| compound | symmetry | method | E$_{form}$ [eV atom⁻¹] |
|---|---|---|---|
| CsRbBe2V2O8 | P-3m1 | r²SCAN+rVV10 | -2.69 |
| CoPdF$_4$ | I4$_1$md, no. 109 | r²SCAN+U | -1.88 |